Computed values

Formula & Symmetry & System & Functional & Remark & Cleavage energy [J/m^2] \\
\hline
ordered MoS$_{1.5}$Te$_{0.5}$ & No. 8 & sheet, 1-layer slab & PBE+D3(BJ) & - & 0.57 \\
rhombohedral Sb2Se3 & R-3m & sheet, 3 layers & PBE+D3(BJ) & - & 0.42 \\
HfSSe & P3m1 & sheet, 1 layer & PET-OMAD-S+D3(BJ) (machine-learned potential) & - & 0.67 \\
ordered Sn$_{0.5}$Ge$_{0.5}$S$_2$ & No. 88 & sheet, 3 monolayers & MACE-MPA-0+D3(BJ) (machine-learned potential) & - & 0.35 \\
ZrPtS2Se2 & Pm & sheet, 2 layers & r2SCAN+D3(BJ) & - & 0.40 \\
β-gallium monoselenide & - & sheet, 4 monolayers & PET-OMat-S+D3(BJ) (machine-learned potential) & - & 0.30 \\
PbAs$_2$Se$_2$Te$_2$ & No. 166 & sheet, 1-layer slab & rVV10 & - & 0.43 \\
W$_2$MoS$_6$ & No. 8 & sheet, 3 monolayers & PET-OMat-S+D3(BJ) (machine-learned potential) & - & 0.52 \\
W$_3$S$_4$Se$_2$ & No. 8 & sheet, 2 monolayers & PBE+D3(BJ) & - & 0.60 \\
InGaSe2 & R3m & sheet, 4 layers & r2SCAN+SOC & doubtful: it includes the strain energy of another functional's geometry & 0.04 \\
platinum disulphide & No. 164 & sheet, 1-layer slab & r2SCAN+rVV10 & doubtful: it includes the strain energy of another functional's geometry & 0.28 \\
TiSnSe$_4$ & No. 11 & sheet, 1-layer slab & DFT-LDA & - & 0.26 \\